DFT results

Formula; Symmetry; Functional; Calculated hydrostatic band-gap deformation potential (∂Eg/∂ ln V) [eV]; dE_g/dP [meV per GPa]; Calculated dE_g^dir/d ln V [eV]
GeI2; Fd-3m; r²SCAN; 0.10; -6.7; 0.27